Ca4MgCdP2As2 (Cm) | r²SCAN | cell volume (20 atoms) 493.5 Å³
Pt2P3N (P21) | PET-OMAD-S (machine-learned potential) | cell volume 167.2 Å³ | number of atoms in the cell 12
Na2SO3 (P-3) | revPBE | cell volume (Z = 2) 175.9 Å³
Zn4SSe2Te (Pmm2) | Stillinger-Weber (force field) | cell volume 188.8 Å³ | number of atoms in the cell 8
O3-NaTiO2 | PBE | cell volume (hexagonal axes) 129.1 Å³ | number of formula units Z 3
Nb7Si (I4/mmm) | PBEsol | cell volume (16 atoms) 271.2 Å³
BaSrSn2Se4 (P2/m) | PBEsol | cell volume 237.8 Å³ | number of formula units Z 1 | volume per atom 29.72 Å³
InGaAlP3 (Imm2) | LDA | cell volume 257.2 Å³ | number of atoms in the cell 12 | volume per atom 21.43 Å³
Zn5S3Se2 (R3m) | PBEsol | cell volume (hexagonal axes) 614.4 Å³ | number of formula units Z 3
Pm2GeBr2 (R-3m) | optB86b-vdW | cell volume (hexagonal axes, 15 atoms) 456.4 Å³
Zn2GeO4 (I-42d) | r²SCAN | cell volume 337.1 Å³ | number of atoms in the cell 28
L12 LaPb3 (Pm-3m) | revPBE | cell volume 129.7 Å³ | number of atoms in the cell 4
Zn2HgAsI3 (Pm) | PET-OMAD-S (machine-learned potential) | cell volume 233.8 Å³ | number of atoms in the cell 7
Ge2InSbTe5 (Cm) | rev-vdW-DF2 | cell volume (Z = 2) 567.2 Å³ | volume per atom 31.51 Å³
YGaI2Cl2 (P-1) | LDA | cell volume 385.2 Å³ | number of formula units Z 2 | volume per atom 32.10 Å³
fcc Al | PBEsol | cell volume 64.91 Å³ | number of atoms in the cell 4
BaPbRu2O6 (I-42m) | SevenNet-l3i5 (machine-learned potential) | cell volume (Z = 2) 261.9 Å³
epsilon-Ti2N | PBEsol | cell volume 72.26 Å³ | number of formula units Z 2 | volume per atom 12.04 Å³
Sn2Ge3Si3 (P3m1) | MACE-MPA-0 (machine-learned potential) | cell volume 199.7 Å³ | number of formula units Z 1
melanothallite (Cu2OCl2) | PBEsol | cell volume 703.5 Å³ | number of formula units Z 8
Rh3Mg2Ga (P4/mmm) | PET-MAD-S 1.6 (machine-learned potential) | cell volume (Z = 1) 85.14 Å³
SnO2 (Pnma) | MACE-MPA-0+D3(BJ) (machine-learned potential) | cell volume (Z = 4) 158.2 Å³
SrAl2Ge2 (Pnma) | r²SCAN | cell volume (Z = 4) 457.2 Å³
CsAgH2I4 (I422) | PBEsol | cell volume (16 atoms) 513.2 Å³
rock-salt BaSe | WC | cell volume (8 atoms) 283.3 Å³ | volume per atom 35.41 Å³
TiSiGe2 (P-4m2) | PBE | cell volume (4 atoms) 94.73 Å³ | volume per atom 23.68 Å³
Ho6FeSb2 (P-62m) | r2SCAN+rVV10 | cell volume 235.1 Å³ | number of formula units Z 1
CaGa4O7 (C2/c) | r²SCAN | cell volume (Z = 4) 649.4 Å³ | volume per atom 13.53 Å³
Zr3Si2 (P4/mbm) | PET-OMAD-S (machine-learned potential) | cell volume (10 atoms) 182.1 Å³
Cd2Zn2STe3 (R3m) | Stillinger-Weber (force field) | cell volume (hexagonal axes) 682.6 Å³ | number of formula units Z 3 | volume per atom 28.44 Å³
BaMgPH (P63mc) | PBEsol+D3(BJ)+SOC | cell volume 172.2 Å³ | number of formula units Z 2 | volume per atom 21.53 Å³
Sn3PO4F3 (R3) | PBE | cell volume (hexagonal axes, Z = 3) 621.2 Å³